{"formula": "Al3CrO6", "sg": "R3", "xc": "r2SCAN meta-GGA", "ρ_calc [g/cm³]": 4.32, "formation energy ΔE_cp relative to the most competing phases [meV atom⁻¹]": 21, "cohesive energy [eV per atom]": 6.20}
{"formula": "orthorhombic YZrZn", "sg": "Cmcm", "xc": "r2SCAN meta-GGA", "absorption cross section per particle volume (C_abs/V) for a small sphere immersed in water, 400 to 700 nm [μm²/μm³]": 14, "absorption cross section per particle volume (C_abs/V) for a small sphere immersed in water, 700 to 1350 nm [μm²/μm³]": 5.4}
{"formula": "orthorhombic BaNb₂O₆ (001) surface", "sg": "C222₁", "case": "outermost layer 3 O, subsurface 2 Nb, from the bulk band edges", "xc": "r2SCAN meta-GGA", "surface electron affinity [eV]": 3.59}
{"formula": "Ni2AsSe2", "sg": "P63/mmc", "case": "sheet, 1 layer", "xc": "r2SCAN meta-GGA", "remark": "doubtful: it includes the strain energy of another functional's geometry", "formation enthalpy [eV per atom]": -0.31}
{"formula": "LaSe2", "sg": "P21/c", "xc": "r2SCAN + SOC", "remark": "The undoped crystal's own electrons and holes change the coefficient by 10 μV/K or more up to 10¹⁸ per cm³ at 600 K and up to 10¹⁹ at 900 K, and the second set's often at heavier doping and lower temperature too. Those values hang on the gap, and on giving electrons and holes the same relaxation time. r2SCAN usually makes a gap too narrow. HSE06 gives these bands a gap of 0.66 eV", "ratio of electrical conductivity to relaxation time at 300 K without doping [×10¹⁸ per Ω m s]": 0.00042, "ratio of electrical conductivity to relaxation time at 600 K without doping [×10¹⁸ per Ω m s]": 0.10, "ratio of electrical conductivity to relaxation time at 900 K without doping [×10¹⁸ per Ω m s]": 0.77}
{"formula": "Ti3S3SeTe2", "sg": "P31m", "xc": "r2SCAN+D3(BJ)", "remark": "without LO-TO splitting", "maximum zone-center phonon frequency (no LO-TO splitting) [1/cm]": 360}
{"formula": "orthorhombic Ba₂Ag₃Au", "sg": "Fmmm", "xc": "r2SCAN meta-GGA", "formation enthalpy [eV per atom]": -0.44}
{"formula": "InGeTe3", "sg": "P-31m", "case": "(0001) surface", "xc": "r2SCAN+rVV10", "surface energy per unit area [J m-2]": 0.14}
{"formula": "tetragonal ScGeTe", "sg": "P4/nmm", "xc": "r2SCAN meta-GGA", "formation enthalpy [eV per atom]": -0.86}
{"formula": "tetragonal SnZrSe₄", "sg": "I-4", "xc": "PET-OMat-S (machine-learned potential)", "modulus of rigidity (Hill average) [GPa]": 5.21, "Hill Young's modulus E_H [GPa]": 13.00, "elastic modulus C11 [GPa]": 13.58, "elastic modulus C12 [GPa]": 2.01, "elastic modulus C13 [GPa]": 9.01, "elastic modulus C33 [GPa]": 18.56}
{"formula": "CdHfF6", "sg": "P4/mmm", "case": "-2.25% biaxial strain in the (001) plane", "xc": "DFT (PBEsol)", "index of refraction at 193 nm": 1.595, "extinction coefficient at 193 nm": 0.215}
{"formula": "tetragonal CaPdSn₃", "sg": "I4mm", "xc": "r2SCAN meta-GGA", "C11 [GPa]": 73.4, "C12 [GPa]": 56.8, "C13 [GPa]": 62.4, "C33 [GPa]": 85.7, "C44 [GPa]": 15.8, "C66 [GPa]": 20.0}
{"formula": "delta-Y₂S₃", "sg": "P2₁/m", "case": "hole transport", "xc": "r2SCAN + SOC", "maximum power factor divided by relaxation time at 300 K [×10¹⁰ W/(m K² s)]": 2.8, "maximum power factor divided by relaxation time at 600 K [×10¹⁰ W/(m K² s)]": 5.7, "maximum power factor divided by relaxation time at 900 K [×10¹⁰ W/(m K² s)]": 9.7}
{"formula": "BaIrGeO6", "sg": "P312", "case": "+2% biaxial strain in the (0001) plane", "xc": "DFT (PBEsol)", "net spin moment [μB/atom]": 0.19}
{"formula": "rhombohedral MgNi₄O₈", "sg": "R-3m", "xc": "r2SCAN+U", "bulk modulus K [GPa]": 118}
{"formula": "tetragonal Y₂MgRh₅Ge₂", "sg": "P4/mbm", "xc": "r2SCAN meta-GGA", "hyperbolic bandwidth [eV]": 0.00, "absorptive part ε_2 of the interband dielectric function averaged from 800 to 2500 nm": 37}